Calculated properties

Mn2PaTaO8 in Imm2, no. 44
functional: r2SCAN+U
valence band effective density of states N_v at room temperature: 2.4e+19 cm^-3
energy offset ΔE to the next same-spin valence band: 0.18 eV
ΔE to VB top of opposite spin: 1.17 eV

Li5VO(PO4)2 in Ibam
functional: r2SCAN+U
valence band effective density of states N_v at room temperature: 6.6e+20 cm^-3
energy offset ΔE to the next same-spin valence band: 0.00 eV
ΔE to VB top of opposite spin: 1.99 eV

KCo2PdCl8 in P-1
functional: r2SCAN+U+rVV10
valence band effective density of states N_v at room temperature: 5.7e+19 cm^-3
energy offset ΔE to the next same-spin valence band: 0.46 eV
ΔE to VB top of opposite spin: 0.52 eV

CaCu3Sn4O12 in Im-3, no. 204
functional: r²SCAN
valence band effective density of states N_v at room temperature: 5.2e+20 cm^-3
energy offset ΔE to the next same-spin valence band: 0.00 eV
ΔE to VB top of opposite spin: 0.50 eV